| Compound | Symmetry | System | Theory | Softest optical mode frequency at q = 0 (negative if unstable) [cm⁻¹] |
|---|---|---|---|---|
| HgZnSeTe | P3m1 | - | GGA-PBEsol | 14.84 |
| Ni3PtSe6 | R3 | - | r²SCAN | 105.1 |
| BaMoSbO6 | P312 | - | HSE | 78.99 |
| InPtZn | F-43m | - | LDA | 140.7 |
| IrRh2Ti3 | P4/mmm | - | GGA-PBEsol | 71.24 |
| S2Sn | R-3m | on the lattice of ZrS2 | rVV10 | 180.6 |
| MoPt4 | I4/m | +1% biaxial strain in the (001) plane | PET-OMat-S (machine-learned potential) | 104.5 |
| Ba2HfO6Zr | Fm-3m | -3% biaxial strain in the (001) plane, other dimensions held | BEEF-vdW | -97.94 |